Calculations on electrons in InNbB2O6 (space group Pmn21) with r2SCAN + SOC yield a (S²σ/τ)_max at T = 300 K of 9.5 ×10¹⁰ W/(m K² s), a (S²σ/τ)_max at T = 600 K of 29 ×10¹⁰ W/(m K² s) and a (S²σ/τ)_max at T = 900 K of 46 ×10¹⁰ W/(m K² s).

Calculations on cubic Laves phase Co2Ta with PBE+D3 yield a spin moment of cobalt of 0.33 Bohr magnetons.

Calculations on the (111) surface of LaPt2GaSi (space group P4/nmm) with DFT (r2SCAN) yield a surface energy of 1.25 J/m^2.

With r2SCAN+rVV10, we obtain for MoTa3S8 (space group Cm, monoclinic) an average volume of tantalum atoms by Bader partitioning of 12.4 Å³, an average volume of molybdenum atoms by Bader partitioning of 13.1 Å³ and an average volume of sulfur atoms by Bader partitioning of 22.5 Å³.

Calculations on EuMgF4 (space group Cmcm) with DFT (r2SCAN) yield a d ln M/d ln V of 0.00 and a bulk modulus −V(∂P/∂V) of 50.9 GPa.

With the study of a defect in DD-RSH-CAM (with r2SCAN+rVV10's lattice and size correction), we obtain for the hydrogen interstitial in AlBeHgCuTe4 (space group I-4, tetragonal) a donor level below the CBM (DD-RSH-CAM) of 1.50 eV, a defect acceptor ionization energy EA − EV from DD-RSH-CAM of 0.57 eV, a depth of the deepest CTL from the closest band edge (DD-RSH-CAM functional) of 0.57 eV and a formation energy of interstitial H⁺ with the Fermi level at the valence band maximum (DD-RSH-CAM, H2 gas reference) of 1.38 eV.

Calculations on potassium metaarsenate (space group Pbcn, orthorhombic) with r2SCAN shifted to the HSE06 gap yield a long-wavelength limit of the optical refractive index n∞ of 1.64, a high-frequency dielectric constant of 2.70, a refractive index n (λ = 589 nm) of 1.66, a static electronic birefringence of 0.067, a birefringence at 589 nm of 0.069 and an Abbe no. of 49.

Calculations on Ga2Ru4MgSc (space group P4/mmm, tetragonal) with DFT (r2SCAN) yield a molecular-field ordering temperature of 207 K, a Curie–Weiss θ of 207 K and a spin-wave bandwidth of 410 meV.

Calculations on AlMnSbS (space group R3m, rhombohedral) with DFT (r2SCAN) (remark: not the ground state) yield a formation energy from the elements of -0.62 eV/atom.

Calculations on InMg7Bi16O48 (space group Fmmm, orthorhombic) with DFT (r2SCAN) yield a calculated density of 7.87 g/cm³, a signed distance to the hull of all other phases (positive above) of 13 meV per atom, an E_coh per atom of 3.97 eV/atom and a total DOS at the Fermi energy of 0.03 per eV per atom.

Calculations on Sn2P3O10 (space group Cm) (on the lattice of Pb2P3O10) with DFT (r2SCAN) yield a ⟨dNN⟩ of 1.609 Å and a mean distance d_avg of the 7 nearest atoms from the Sn site of 2.533 Å.

With DFT (r2SCAN), we obtain for Y3OsO7 (space group C2221) an energy above the hull (EAH) of 0.0 meV per atom, an E_coh per atom of 6.73 eV/atom, a calculated density of 6.62 g/cm³ and a formation energy with SOC of -3.065 eV/atom.

Calculations on HfZn2O4 (space group C2/m, monoclinic) (+1% (010) biaxial strain, out-of-plane dimension fixed) with hybrid DFT (HSE06) (remark: without LO-TO splitting) yield an ω_max(Γ) of 719 cm-1.

Calculations on AgTi2Zr3 (110) (space group P4/mmm, tetragonal) (t_film = 10.8 Å) with r2SCAN+SOC yield an electron work function of 3.86 eV.

Calculations on Ba7SnB6O18 (space group R-3, rhombohedral) (at 300 kelvin) with DFT (r2SCAN) yield a phonon thermal conductivity along the a axis of 1.2 W/mK, a b-axis lattice thermal conductivity of 1.2 W/mK and a c-axis lattice thermal conductivity of 1.3 W/mK.

With DFT (r2SCAN), we obtain for Ga6La2Ca (space group P6/mmm, hexagonal) a Ga 4p PDOS per atom integrated over occupied states of 2.4 and a centroid of the occupied Ga 4p PDOS (EF = 0) of -2.32 eV.